First-principles data

La<sub>3</sub>BS<sub>6</sub> in No. 36 | r²SCAN | root-mean-square displacement of lanthanum atoms along a at 298 K 0.094 Å | RMS atomic displacement (La, b axis, 298 K) 0.098 Å | rms displacement of La along c at 298 K 0.097 Å | root-mean-square displacement of boron atoms along a at 298 K 0.098 Å | RMS atomic displacement (B, b axis, 298 K) 0.093 Å | rms displacement of B along c at 298 K 0.093 Å
Mg4GeSi in R-3m | r²SCAN | rms displacement of Mg along c at 298 K 0.098 Å | r.m.s. amplitude of thermal vibration of Mg transverse to the c-axis at T = 298 K 0.098 Å | rms displacement of Ge along c at 298 K 0.082 Å | r.m.s. amplitude of thermal vibration of Ge transverse to the c-axis at T = 298 K 0.082 Å | rms displacement of Si along c at 298 K 0.083 Å | r.m.s. amplitude of thermal vibration of Si transverse to the c-axis at T = 298 K 0.083 Å
BaRuO<sub>4</sub> in No. 14 | r²SCAN | root-mean-square displacement of barium atoms along a at 298 K 0.117 Å | RMS atomic displacement (Ba, b axis, 298 K) 0.106 Å | rms displacement of Ba along c at 298 K 0.106 Å | root-mean-square displacement of ruthenium atoms along a at 298 K 0.103 Å | RMS atomic displacement (Ru, b axis, 298 K) 0.107 Å | rms displacement of Ru along c at 298 K 0.114 Å
Sr<sub>4</sub>N<sub>2</sub>S in No. 63 | r²SCAN | root-mean-square displacement of strontium atoms along a at 298 K 0.100 Å | RMS atomic displacement (Sr, b axis, 298 K) 0.097 Å | rms displacement of Sr along c at 298 K 0.098 Å | root-mean-square displacement of nitrogen atoms along a at 298 K 0.116 Å | RMS atomic displacement (N, b axis, 298 K) 0.106 Å | rms displacement of N along c at 298 K 0.108 Å
Ga5P3Se3 in Pmm2 | r²SCAN | root-mean-square displacement of selenium atoms along a at 298 K 0.110 Å | RMS atomic displacement (Se, b axis, 298 K) 0.093 Å | rms displacement of Se along c at 298 K 0.093 Å
Nd2MoO6 in I41/acd | r²SCAN | rms displacement of Nd along c at 298 K 0.069 Å | r.m.s. amplitude of thermal vibration of Nd transverse to the c-axis at T = 298 K 0.067 Å | rms displacement of Mo along c at 298 K 0.058 Å | r.m.s. amplitude of thermal vibration of Mo transverse to the c-axis at T = 298 K 0.096 Å | rms displacement of O along c at 298 K 0.094 Å | r.m.s. amplitude of thermal vibration of O transverse to the c-axis at T = 298 K 0.097 Å
ScGaO<sub>3</sub> in No. 15 | r²SCAN | root-mean-square displacement of scandium atoms along a at 298 K 0.076 Å | RMS atomic displacement (Sc, b axis, 298 K) 0.065 Å | rms displacement of Sc along c at 298 K 0.061 Å | root-mean-square displacement of gallium atoms along a at 298 K 0.064 Å | RMS atomic displacement (Ga, b axis, 298 K) 0.069 Å | rms displacement of Ga along c at 298 K 0.064 Å
ε-dititanium nitride in No. 136 | r²SCAN | rms displacement of Ti along c at 298 K 0.054 Å | r.m.s. amplitude of thermal vibration of Ti transverse to the c-axis at T = 298 K 0.060 Å | rms displacement of N along c at 298 K 0.057 Å | r.m.s. amplitude of thermal vibration of N transverse to the c-axis at T = 298 K 0.061 Å
Sc<sub>2</sub>Te<sub>3</sub> (scandium(III) telluride) in No. 71 | r2SCAN+rVV10 | root-mean-square displacement of scandium atoms along a at 298 K 0.096 Å | RMS atomic displacement (Sc, b axis, 298 K) 0.101 Å | rms displacement of Sc along c at 298 K 0.107 Å | root-mean-square displacement of tellurium atoms along a at 298 K 0.094 Å | RMS atomic displacement (Te, b axis, 298 K) 0.120 Å | rms displacement of Te along c at 298 K 0.101 Å
Hf<sub>3</sub>BN<sub>2</sub> in No. 71 | r²SCAN | root-mean-square displacement of nitrogen atoms along a at 298 K 0.062 Å | RMS atomic displacement (N, b axis, 298 K) 0.060 Å | rms displacement of N along c at 298 K 0.060 Å
HfTi2N in Cmmm | r²SCAN | root-mean-square displacement of nitrogen atoms along a at 298 K 0.065 Å | RMS atomic displacement (N, b axis, 298 K) 0.066 Å | rms displacement of N along c at 298 K 0.064 Å
AgCrTeF<sub>2</sub> in No. 123 | r²SCAN | rms displacement of F along c at 298 K 0.140 Å | r.m.s. amplitude of thermal vibration of F transverse to the c-axis at T = 298 K 0.114 Å